Computed values

Task: estimate the PBE0 result for the S-N pair (S_N–Nᵢ) in 2H-AlN (remark: the host may rearrange around S_N–N_i(+2)).
Answer: Eb (positive means attraction) for (S_N–Nᵢ)⁺² from S_N⁺¹ + Nᵢ⁺¹ -1.31 eV

Q: What does DFT (r2SCAN) give for Be on Ga's site next to S on O's site in beta-Ga2O3 (C2/m)?
A: The Eb (positive means attraction) for (Be_Ga–S_O)⁺¹ from Be_Ga⁻¹ + S_O⁺² is 1.48 eV and the Eb (positive means attraction) for (Be_Ga–S_O)⁻¹ from Be_Ga⁻¹ + S_O⁰ is 0.42 eV.

Q: What does hybrid DFT (HSE06) give for the Ga-Y pair (Ga_Hf–Y_Hf) in ordered Hf₀.₅Zr₀.₅O₂ (Pc) (an ordered alloy) (remark: the host may rearrange around Ga_Hf–Y_Hf(+2); the host may rearrange around Ga_Hf(+1); the host may rearrange around Y_Hf(+1))?
A: The Eb (positive means attraction) for (Ga_Hf–Y_Hf)⁺² from Ga_Hf⁺¹ + Y_Hf⁺¹ is 0.96 eV.

Q: What does DFT (r2SCAN) give for the Pt-O pair (Pt_Si–Oᵢ) in diamond cubic Si?
A: The Eb (positive means attraction) for (Pt_Si–Oᵢ)⁺¹ from Pt_Si⁺¹ + Oᵢ⁰ is 0.31 eV, the Eb (positive means attraction) for (Pt_Si–Oᵢ)⁰ from Pt_Si⁰ + Oᵢ⁰ is 0.58 eV and the Eb (positive means attraction) for (Pt_Si–Oᵢ)⁻¹ from Pt_Si⁻¹ + Oᵢ⁰ is 0.50 eV.

Task: estimate the DFT (r2SCAN) result for P on Te's site next to a vacancy of Te in zinc-blende CdTe (F-43m) (remark: the host may rearrange around P_Te–v_Te(-1)).
Answer: Eb (positive means attraction) for (P_Te–v_Te)⁻¹ from P_Te⁻¹ + v_Te⁰ 0.17 eV

Task: estimate the hybrid DFT (HSE06) result for the Cd-Mg pair (Cd_Ga–Mg_Ga) in cubic GaP.
Answer: Eb (positive means attraction) for (Cd_Ga–Mg_Ga)⁰ from Cd_Ga⁻¹ + Mg_Ga⁻¹ + 2 h⁺ 0.20 eV, Eb (positive means attraction) for (Cd_Ga–Mg_Ga)⁻¹ from Cd_Ga⁻¹ + Mg_Ga⁻¹ + h⁺ 0.13 eV and Eb (positive means attraction) for (Cd_Ga–Mg_Ga)⁻² from Cd_Ga⁻¹ + Mg_Ga⁻¹ -0.35 eV

Q: What does PBE0 give for N on O's site next to interstitial H in α-quartz GeO2 (P3121)?
A: The Eb (positive means attraction) for (N_O–Hᵢ)⁺² from N_O⁺¹ + Hᵢ⁺¹ is -0.68 eV, the Eb (positive means attraction) for (N_O–Hᵢ)⁺¹ from N_O⁰ + Hᵢ⁺¹ is 0.68 eV and the Eb (positive means attraction) for (N_O–Hᵢ)⁰ from N_O⁻¹ + Hᵢ⁺¹ is 2.82 eV.

Q: What does hybrid DFT (HSE06) give for the P-Si pair (P_Si–Si_Hf) in hafnon (HfSiO₄)?
A: The Eb (positive means attraction) for EF at midgap is 0.64 eV and the Eb (positive means attraction) for neutral pair from neutral constituents is 2.29 eV.